DFT (r2SCAN) predicts that hexagonal TmNiP (No. 194) (remark: 4f moments left out) has a magnetic moment per formula unit of 0.00 μB. DFT (r2SCAN) gives Na4ZrTi4O12 (P-3) a magnetic moment per formula unit of 0.00 μB. r2SCAN+rVV10 predicts that BiMg2HgAl5Te9 (P1) has a magnetic moment per formula unit of 0.00 μB. r2SCAN+U+rVV10 predicts that rhombohedral PdSn3O8 (No. 166) has a magnetic moment per formula unit of 0.00 μB. DFT (PBE) gives Cs2GeF6 (P63mc) a magnetic moment per formula unit of 0.00 μB. r2SCAN+rVV10 predicts that triclinic Cs2SiSbP (No. 2) has a magnetic moment per formula unit of 0.00 μB. DFT (r2SCAN) predicts that rhombohedral pyrochlore La3Zn2Sb3O14 has a magnetic moment per formula unit of 0.00 μB. r2SCAN+rVV10 predicts that orthorhombic TiGeSi (No. 63) has a magnetic moment per formula unit of 0.00 μB.